Computed values

crystal; space group; case; functional; a-axis lattice thermal conductivity of a single 100 nm grain [W m⁻¹ K⁻¹]; κL ∥ b (within one 100 nm grain) [W m⁻¹ K⁻¹]; phonon thermal conductivity in the c direction inside one 100 nm grain [W m⁻¹ K⁻¹]
Zn2P2S7; C2; at 600 K; DFT-r2SCAN; 1.8; 1.2; 1.5
Se2F; #1; at 300 K; r²SCAN+rVV10; 0.46; 0.43; 0.64